{"formula": "Sn3SiO8", "sg": "C2/m", "xc": "r²SCAN+D3(BJ)", "unit cell volume (24 atoms) [Å³]": 259.5}
{"formula": "LuRh6SiAs3", "sg": "P-6m2", "xc": "r2SCAN", "unit cell volume [Å³]": 165.7, "number of formula units Z": 1, "volume per atom [Å³]": 15.06}
{"formula": "MgCd3O4 (magnesium cadmium oxide)", "sg": "Pm-3m", "xc": "PBE", "unit cell volume [Å³]": 103.3, "number of formula units Z": 1}
{"formula": "SiSn", "sg": "P-3m1", "xc": "LDA", "unit cell volume [Å³]": 104.9, "number of formula units Z": 2}
{"formula": "La2NICl2", "sg": "C2/m", "xc": "r²SCAN+rVV10", "unit cell volume (24 atoms) [Å³]": 668.4}
{"formula": "CuMg2InSe4 (copper magnesium indium selenide)", "sg": "Cm", "xc": "HSE06", "unit cell volume (16 atoms) [Å³]": 411.0, "volume per atom [Å³]": 25.69}
{"formula": "magnesium metagermanate", "sg": "C2/m", "xc": "PBE", "unit cell volume [Å³]": 213.8, "number of atoms in the cell": 20, "volume per atom [Å³]": 10.69}
{"formula": "intermetallic W2Ru5Co", "sg": "Amm2", "xc": "r²SCAN+rVV10", "unit cell volume [Å³]": 216.5, "number of atoms in the cell": 16}
{"formula": "Pd33Se4 (palladium selenide)", "sg": "P4/mmm", "xc": "r²SCAN+rVV10", "unit cell volume [Å³]": 567.6, "number of atoms in the cell": 37, "volume per atom [Å³]": 15.34}
{"formula": "NaBiO2 (sodium bismuth oxide)", "sg": "P4mm", "xc": "SevenNet-l3i5 (machine-learned potential)", "remark": "doubtful: it relaxed to a cell whose proportions differ from the given one's by over 8%", "unit cell volume [Å³]": 67.77, "number of atoms in the cell": 4}
{"formula": "intermetallic TaWMo4", "sg": "Cmmm", "xc": "EAM (force field)", "unit cell volume [Å³]": 192.4, "number of formula units Z": 2, "volume per atom [Å³]": 16.03}
{"formula": "CaSc2MgAu4", "sg": "R-3m", "xc": "r2SCAN", "unit cell volume (hexagonal axes, 24 atoms) [Å³]": 476.9, "volume per atom [Å³]": 19.87}